DFT results

Hf8Mo (space group I4/mmm)
functional: GAM
unit cell volume: 394.1 Å³
number of atoms in the cell: 18

cubic germanium monosulfide (space group #225)
functional: DFT-PBE
unit cell volume: 160.5 Å³
number of formula units Z: 4